Computed values

PBE+D3(BJ) gives WSSe [R3m] a volume of the conventional unit cell (hexagonal axes, Z = 3) of 166.6 Å³. r2SCAN+rVV10 predicts that AlMgSbTe [R3m] has a volume of the conventional unit cell (hexagonal axes, Z = 3) of 374.3 Å³ and a volume per atom of 31.19 Å³. r2SCAN meta-GGA predicts that CdSr2TeO6 [P21/c] has a volume of the conventional unit cell (20 atoms) of 275.4 Å³ and a volume per atom of 13.77 Å³. SevenNet-0 (machine-learned potential) gives Ba3SiO [Pm-3m] a volume of the conventional unit cell (Z = 1) of 162.9 Å³. r2SCAN meta-GGA predicts that Ge6SSe3Te2 [P3m1] has a volume of the conventional unit cell (Z = 1) of 294.6 Å³. PET-OMat-S (machine-learned potential) gives Ca6N2PSb [P4/mmm] a volume of the conventional unit cell of 221.1 Å³ and a number of atoms in the cell of 10. MS1 predicts that SnAg3NaSe4 [P-43m] has a volume of the conventional unit cell (Z = 1) of 266.3 Å³. r2SCAN meta-GGA predicts that hcp Au [P63/mmc] has a volume of the conventional unit cell (2 atoms) of 35.28 Å³. r2SCAN meta-GGA gives SrBa2TeO6 [C2/m] a volume of the conventional unit cell of 318.2 Å³ and a number of atoms in the cell of 20. DFT (PBEsol) predicts that ZnAgHf4 [P4/mmm] has a volume of the conventional unit cell (6 atoms) of 116.8 Å³ and a volume per atom of 19.47 Å³. r2SCAN meta-GGA predicts that IrThSe [P4/nmm] has a volume of the conventional unit cell of 139.1 Å³ and a number of formula units Z of 2. DFT (PBEsol) gives InBAs2 [R3m] a volume of the conventional unit cell (hexagonal axes, 12 atoms) of 245.0 Å³. r2SCAN meta-GGA gives Tl2HfO3 [Pnma] a volume of the conventional unit cell (Z = 4) of 523.4 Å³. DFT (PBEsol) gives KPF6 [R-3] a volume of the conventional unit cell (hexagonal axes) of 326.9 Å³, a number of formula units Z of 3 and a volume per atom of 13.62 Å³. PET-OMAD-S (machine-learned potential) gives Mo5Ru2Nb [I4/mmm] a volume of the conventional unit cell (Z = 2) of 242.1 Å³. DFT (PBE) gives PdV7 [Im-3m] a volume of the conventional unit cell of 217.1 Å³ and a number of formula units Z of 2.